Computed values

Ca2MgBiN in P4/mmm, at 600 K by DFT-r2SCAN → cutoff frequency for 50% of the phonon heat transport in 100 nm grains 102 cm-1, cutoff frequency for 90% of the phonon heat transport in 100 nm grains 290 cm-1
AgMo3O4(PO4)3 in P-1 by r²SCAN+U → C24 19.9 GPa, C25 -0.9 GPa, C26 -9.6 GPa, C34 2.9 GPa, C35 5.4 GPa, C36 -2.5 GPa
Na3LuF7 in Cm by DFT-r2SCAN → Lu magnetic moment 0.10 μB
SrMoO4 in P21/c, La on Sr's site by r²SCAN with HSE06 band edges (remark: further charges may be stable) → number of unpaired electrons in the +1 charge state 0.00, number of unpaired electrons in the 0 charge state 1